Computed values

When RhTaSi (P21/m) is calculated with DFT-r2SCAN, the energy above hull is 38 meV/atom, the cohesive energy is 6.87 eV/atom, the states at Fermi level is 0.31 per eV per atom, the unenhanced Sommerfeld coefficient is 2.22 mJ/(mol K²), the density is 11.87 g/cm³ and the formation energy with spin-orbit coupling is -0.851 eV/atom.
When Y5HfAs6 (C2/m) is calculated with DFT-r2SCAN, the energy above hull is 2 meV/atom, the cohesive energy is 5.39 eV/atom, the states at Fermi level is 0.17 per eV per atom, the unenhanced Sommerfeld coefficient is 4.8 mJ/(mol K²), the density is 6.28 g/cm³ and the formation energy with spin-orbit coupling is -1.703 eV/atom.
We ran r²SCAN+rVV10 on thorium diantimonide (ThSb2) (P4/nmm) and found that its energy above hull is 0.0 meV/atom, its cohesive energy is 4.91 eV/atom, its states at Fermi level is 0.34 per eV per atom, its unenhanced Sommerfeld coefficient is 2.37 mJ/(mol K²), its density is 8.93 g/cm³ and its formation energy with spin-orbit coupling is -0.940 eV/atom.
When Zn2PtLa2 (C2/m) is calculated with DFT-r2SCAN, the energy above hull is 54 meV/atom, the cohesive energy is 3.99 eV/atom, the states at Fermi level is 0.84 per eV per atom, the unenhanced Sommerfeld coefficient is 9.85 mJ/(mol K²), the density is 8.12 g/cm³ and the formation energy with spin-orbit coupling is -0.688 eV/atom.
When La2Y2Au3 (I213) is calculated with DFT-r2SCAN, the energy above hull is 87 meV/atom, the cohesive energy is 4.50 eV/atom, the states at Fermi level is 0.99 per eV per atom, the unenhanced Sommerfeld coefficient is 16.38 mJ/(mol K²), the density is 9.18 g/cm³ and the formation energy with spin-orbit coupling is -0.768 eV/atom.
We ran DFT-r2SCAN on Ni4SrSi2 (I4/mcm) and found that its energy above hull is 103 meV/atom, its cohesive energy is 4.67 eV/atom, its states at Fermi level is 0.55 per eV per atom, its unenhanced Sommerfeld coefficient is 9.10 mJ/(mol K²) and its density is 6.43 g/cm³.
We ran DFT-r2SCAN on Pd7InSb2P2 (I4/mmm) and found that its energy above hull is 82 meV/atom, its cohesive energy is 4.03 eV/atom, its states at Fermi level is 0.31 per eV per atom, its unenhanced Sommerfeld coefficient is 8.9 mJ/(mol K²), its density is 8.68 g/cm³ and its formation energy with spin-orbit coupling is -0.444 eV/atom.
We ran DFT-r2SCAN on Pd3Ge (I4/mcm) and found that its energy above hull is 21 meV/atom, its cohesive energy is 4.46 eV/atom, its states at Fermi level is 0.15 per eV per atom, its unenhanced Sommerfeld coefficient is 1.36 mJ/(mol K²) and its density is 10.93 g/cm³.
We ran DFT-r2SCAN on AuNi3La4 (Pmm2) and found that its energy above hull is 22 meV/atom, its cohesive energy is 4.54 eV/atom, its states at Fermi level is 0.80 per eV per atom, its unenhanced Sommerfeld coefficient is 15.12 mJ/(mol K²), its density is 8.02 g/cm³ and its formation energy with spin-orbit coupling is -0.414 eV/atom.
We ran DFT-r2SCAN on Mg2Pd2In3 (C2/m) and found that its energy above hull is 16 meV/atom, its cohesive energy is 3.16 eV/atom, its states at Fermi level is 0.26 per eV per atom, its unenhanced Sommerfeld coefficient is 4.34 mJ/(mol K²) and its density is 7.08 g/cm³.
We ran DFT-r2SCAN on Bi2FeZr6 (P-62m) and found that its energy above hull is 0.0 meV/atom, its cohesive energy is 5.16 eV/atom, its states at Fermi level is 0.63 per eV per atom, its unenhanced Sommerfeld coefficient is 13.23 mJ/(mol K²), its density is 8.44 g/cm³ and its formation energy with spin-orbit coupling is -0.315 eV/atom.
When RuMgBaP (P4/nmm) is calculated with r²SCAN+rVV10, the energy above hull is 125 meV/atom, the cohesive energy is 4.23 eV/atom, the states at Fermi level is 0.40 per eV per atom, the unenhanced Sommerfeld coefficient is 3.72 mJ/(mol K²) and the density is 4.69 g/cm³.
We ran r²SCAN+rVV10 on Ba2AuZrTe5 (Cmc21) and found that its energy above hull is 53 meV/atom, its cohesive energy is 4.23 eV/atom, its states at Fermi level is 0.39 per eV per atom, its unenhanced Sommerfeld coefficient is 8.19 mJ/(mol K²), its density is 6.71 g/cm³ and its formation energy with spin-orbit coupling is -1.259 eV/atom.
When AuPd2W (R-3m) is calculated with DFT-r2SCAN, the energy above hull is 88 meV/atom, the cohesive energy is 4.90 eV/atom, the states at Fermi level is 0.90 per eV per atom, the unenhanced Sommerfeld coefficient is 8.48 mJ/(mol K²), the density is 15.67 g/cm³ and the formation energy with spin-orbit coupling is 0.002 eV/atom.
In experiments on ZrFe4Si2 (P42/mnm), the density is 6.63 g/cm³. When ZrFe4Si2 (Pnnm) is calculated with DFT-r2SCAN, the energy above hull is 19 meV/atom, the cohesive energy is 5.22 eV/atom, the states at Fermi level is 0.53 per eV per atom, the unenhanced Sommerfeld coefficient is 8.82 mJ/(mol K²) and the density is 6.55 g/cm³.
When Y2Ag3Ga (Pmm2) is calculated with DFT-r2SCAN, the energy above hull is 48 meV/atom, the cohesive energy is 3.68 eV/atom, the states at Fermi level is 0.50 per eV per atom, the unenhanced Sommerfeld coefficient is 7.02 mJ/(mol K²) and the density is 7.34 g/cm³.
We ran DFT-r2SCAN on ordered ScAs0.5P0.5 (P4/mmm) and found that its energy above hull is 11 meV/atom, its cohesive energy is 5.21 eV/atom, its states at Fermi level is 0.11 per eV per atom, its unenhanced Sommerfeld coefficient is 0.52 mJ/(mol K²) and its density is 4.13 g/cm³.
We ran DFT-r2SCAN on Zn6HfSc5 (Cmmm) and found that its energy above hull is 14 meV/atom, its cohesive energy is 3.31 eV/atom, its states at Fermi level is 0.69 per eV per atom, its unenhanced Sommerfeld coefficient is 19.4 mJ/(mol K²), its density is 6.01 g/cm³ and its formation energy with spin-orbit coupling is -0.368 eV/atom.
When CoZr4Si (P4/mcc) is calculated with DFT-r2SCAN, the energy above hull is 79 meV/atom, the cohesive energy is 5.80 eV/atom, the states at Fermi level is 0.89 per eV per atom, the unenhanced Sommerfeld coefficient is 12.60 mJ/(mol K²) and the density is 6.59 g/cm³.
We ran DFT-r2SCAN on GaIrRhTi (I-4m2) and found that its energy above hull is 0.0 meV/atom, its cohesive energy is 5.95 eV/atom, its states at Fermi level is 0.25 per eV per atom, its unenhanced Sommerfeld coefficient is 2.36 mJ/(mol K²), its density is 12.09 g/cm³ and its formation energy with spin-orbit coupling is -0.912 eV/atom.
When Rh12Sc2Si7 (P-3) is calculated with DFT-r2SCAN, the energy above hull is 10 meV/atom, the cohesive energy is 6.02 eV/atom, the states at Fermi level is 0.29 per eV per atom, the unenhanced Sommerfeld coefficient is 14.5 mJ/(mol K²) and the density is 8.37 g/cm³.
We ran DFT-r2SCAN on Sr2Ru7B8 (P42/m) and found that its energy above hull is 0.0 meV/atom, its cohesive energy is 6.15 eV/atom, its states at Fermi level is 0.28 per eV per atom, its unenhanced Sommerfeld coefficient is 11.4 mJ/(mol K²) and its density is 7.64 g/cm³.
When Al3AuFe2 (P4/mmm) is calculated with DFT-r2SCAN, the energy above hull is 119 meV/atom, the cohesive energy is 4.16 eV/atom, the states at Fermi level is 0.47 per eV per atom, the unenhanced Sommerfeld coefficient is 6.72 mJ/(mol K²), the density is 8.09 g/cm³ and the formation energy with spin-orbit coupling is -0.243 eV/atom.
We ran r²SCAN+rVV10 on Bi3MgBa (Pbcm) and found that its energy above hull is 119 meV/atom, its cohesive energy is 2.87 eV/atom, its states at Fermi level is 0.34 per eV per atom, its unenhanced Sommerfeld coefficient is 3.95 mJ/(mol K²), its density is 7.86 g/cm³ and its formation energy with spin-orbit coupling is -0.536 eV/atom.